r2SCAN meta-GGA predicts that intermetallic CaHf2Pd3 (space group P4/mmm) has a color coordinate L* of 74, an a* value of 0.00, a colour coordinate b* of 18 and a chroma C* of 18.